Computed values

* Ga₂SSeTe (Cc): r²SCAN+rVV10 bulk modulus of elasticity 29.5 GPa
* monoclinic Cu<sub>2</sub>CoLa<sub>4</sub> (C2/m, monoclinic): DFT-r2SCAN bulk modulus of elasticity 35.6 GPa